Simulation summary

formula	functional	clamped piezoelectric film sensing FoM [GV/m]
β-HBO2	derived from a symmetry test for piezoelectricity	0.0